Calculated properties

DFT (r2SCAN) gives TiTa(PO4)3 (R3c) (remark: without LO-TO splitting) a highest Γ-point phonon frequency of 1279 1/cm.

DFT (r2SCAN) predicts that a self-trapped electron in Rh2O3 (Pbcn) (remark: no self-trapped carrier was found) has a trapping energy of 0.00 eV.

r²SCAN+U gives TbNi(SO4)(OH)3 (P212121) a hole effective mass along a of 2.6 m_0 and a m*h,b of 10 m_0.

TM predicts that In2PAs (C2/m) has a calculated band gap Eg of 0.37 eV.

r²SCAN with HSE06 band edges predicts that Al on Si's site in SrHfSi3O9 (P-6c2) (remark: further charges may be stable) has a (0/-) defect level above the top of the valence band of 1.77 eV and a (0/-) defect level below the bottom of the conduction band of 4.77 eV.

HSE06+BSE predicts that Lu2SbPO8 (P-42m) (remark: doubtful) has a ground-state direct-exciton binding energy of 1.141 eV, a lowest dipole-allowed exciton energy of 3.587 eV and a refractive index at λ = 589 nm from the Bethe–Salpeter equation of 2.003.

DFT (LDA) predicts that ScHf3Pt4Ge4 (P-43m) has a magnetic moment of 0.00 Bohr magnetons per atom.

r²SCAN+rVV10 predicts that PdAs2F12(001) (P-1) (outermost layer F, subsurface F, F and As, from the bulk band edges) has an E_vac − E_VBM of 9.98 eV.

DFT (r2SCAN) predicts that Fe2P3S (Pm) has a volume dependence of the magnetic moment, ∂ln m/∂ln V of 3.03 and an incompressibility K of 153 GPa.

HSE06+BSE predicts that Mg3S2Se (P-4m2) has a refractive index at λ = 589 nm from the Bethe–Salpeter equation of 2.274.

DFT (r2SCAN) predicts that IrNb2Si2 (P4/mbm) has a Vzz(Nb) of -5.32 ×10²¹ V/m², a ηQ(Nb) of 0.62, an unsigned quadrupole coupling constant (QCC) of Nb of 41.2 MHz and a highest pure quadrupole resonance frequency of niobium of 6.64 MHz.

r²SCAN+rVV10 gives BaHfZnAs3 (P21/m) a Vzz(Ba) of -2.59 ×10²¹ V/m², a ηQ(Ba) of 0.93, an unsigned quadrupole coupling constant (QCC) of Ba of 14.8 MHz, a highest pure quadrupole resonance frequency of barium of 8.38 MHz, a Vzz(Hf) of -8.47 ×10²¹ V/m² and a ηQ(Hf) of 0.58.

r²SCAN with HSE06 band edges gives P_i in chalcopyrite AlGaP2 (growth conditions most conducive to defect formation) (remark: further charges may be stable) a defect formation enthalpy with the Fermi energy at midgap of 3.66 eV.

DFT (r2SCAN) predicts that AgCrTi2 (P4/mmm) has a wavelength of the reflectance dip of 420 nm and a reflectance at the dip minimum of 51 %.

DFT (r2SCAN) gives PtCuF6 (Cc) a distance to the convex hull of 0.0 meV/atom, an atomisation energy per atom of 3.51 eV/atom, a crystal density of 6.47 g cm⁻³ and a ΔEf with SOC of -1.671 eV/atom.

In experiments on PdMn (P4/mmm), the ordered moment is 4.4 μB (for Mn, neutron diffraction). vdW-DF-cx gives PdMn (Pm-3m) a spin contribution to the Mn magnetic moment of 3.69 μB.

r²SCAN+rVV10 predicts that the Mn3Ga(001)/trigonal silicon nitride (10-10) interface has a shortest interatomic distance across the interface of 1.91 Å and an interfacial dipole energy of -1.71 eV.

DFT (r2SCAN) gives BaAl(BO3)F2 (BABF) (P-62c) (300 K) a phonon thermal conductivity along the a axis of 3.2 W m⁻¹ K⁻¹, a κph ∥ b of 3.2 W m⁻¹ K⁻¹ and a phonon thermal conductivity parallel to c of 2.7 W m⁻¹ K⁻¹.

r²SCAN+rVV10 predicts that La6GeSe3S2 (C2/m) has an average volume of lanthanum atoms by Bader partitioning of 23.3 Å3, an average volume of germanium atoms by Bader partitioning of 34.4 Å3, an average volume of selenium atoms by Bader partitioning of 33.2 Å3 and an average volume of sulfur atoms by Bader partitioning of 29.1 Å3.

DFT (r2SCAN) predicts that AgInW2O8 (silver indium tungstate) (C2/c) (600 K) has a lattice thermal conductivity κL of 2.2 W m⁻¹ K⁻¹, a phonon thermal conductivity of the isotopically pure crystal of 2.2 W m⁻¹ K⁻¹, a lattice thermal conductivity including grain-boundary scattering (100 nm grains) of 1.9 W m⁻¹ K⁻¹, a phonon thermal diffusivity Dph of 0.71 mm²/s, an isochoric volumetric heat capacity of 3.05 MJ/(m³ K) and a heat-capacity-weighted anharmonic linewidth-to-frequency ratio in percent of 4.4.

r²SCAN with HSE06 band edges gives v_Se in BeCdSe2 (Pna21) (Wyckoff position 4a at (0.11, 0.15, 0.6), chemical potentials most favourable to the defect) a formation energy in the +2 charge state with the Fermi level at the valence band maximum of -0.73 eV, a formation energy in the +1 charge state with the Fermi level at the valence band maximum of 0.73 eV, a formation energy in the 0 charge state with the Fermi level at the valence band maximum of 1.63 eV, a formation energy in the -1 charge state with the Fermi level at the valence band maximum of 4.56 eV and a formation energy in the -2 charge state with the Fermi level at the valence band maximum of 7.43 eV.

r²SCAN+rVV10 gives HfBaSeS2 (P4/mmm) a distance to the convex hull of 58 meV/atom, an atomisation energy per atom of 5.59 eV/atom, a crystal density of 5.91 g cm⁻³ and a ΔEf with SOC of -2.036 eV/atom.

DFT (LDA) gives Al3RuNi (Cmme) (SL with (m, n) = (2, 2)) a DOS near EF (about ±0.4 eV) of 0.390 states/eV per atom.

r²SCAN with HSE06 band edges predicts that Er3Si5 on silicon(001), with Au segregated at the interface (remark: this method failed its lab check; 4f levels left out) has a φBn of 0.17 eV and a φBp of 0.95 eV.

r²SCAN+rVV10 predicts that FeCuAsI (P21/m) has a crystal density of 6.59 g cm⁻³, an energy relative to the most stable decomposition products of 148 meV/atom, an atomisation energy per atom of 3.44 eV/atom and an electronic DOS g(EF) of 0.33 per eV per atom.

DFT (r2SCAN) predicts that ZnCuSc2 (Fm-3m) has an atomic volume of 17.7 Å³/atom.

r²SCAN+U predicts that MnNiSm2O6 (P21/c) has an effective density of states in the valence band at 300 K of 5.5e+19 per cm³, a ΔE to next VB (same spin) of 0.00 eV and an energy separation between the spin-up and spin-down valence-band maxima of 0.45 eV.

hybrid DFT (HSE06) predicts that F_i-N_Si in diamond cubic silicon (Fd-3m) has an E_bind for (N_Si–F_i)[0] from N_Si[-] + F_i[+] (isolated defects minus complex) of 2.22 eV.

DFT-PBEsol predicts that Co_In in cubic indium germanate (1 out of 8) has a calculated energy gap between occupied and unoccupied states of 0.000 eV.

r²SCAN+U+rVV10 gives CrNaCs2Cl6 (Fm-3m) a bulk modulus of 27 GPa.

r²SCAN+rVV10 gives SmAsTe (Pnma) a hole effective mass along a of 0.23 m_0, a m*h,b of 0.34 m_0 and an effective mass of holes in the c direction of 1.1 m_0.

r²SCAN+rVV10 predicts that the Bi4Se3(0001)/ScAl3N4(010) [wurtzite (11-20)] interface has a shortest interatomic distance across the interface of 2.17 Å and an interfacial dipole energy of 0.55 eV.